DFT results

Q: What does r2SCAN meta-GGA give for VCuGa (I4mm)?
A: The net magnetization is 0.0 μB/atom.

Task: estimate the r2SCAN meta-GGA result for the palladium gallium arsenide Pd5GaAs (P4/mmm).
Answer: net magnetization 0.0 μB/atom